Simulation summary

Calculations on Y5AlTe4 (I4/m, No. 87) with r²SCAN+rVV10 yield a theoretical band gap of 0.0 eV.
Calculations on CuFeIO6 (Pc) with r²SCAN yield a Bader volume averaged over Cu sites of 8.6 Å³, a Bader volume averaged over Fe sites of 7.7 Å³, a Bader volume averaged over I sites of 8.7 Å³ and a Bader volume averaged over O sites of 12.0 Å³.